First-principles data

* KPuO2(NO3)3 in C2/c: DFT-r2SCAN cell volume V (64 atoms) 899.8 Å³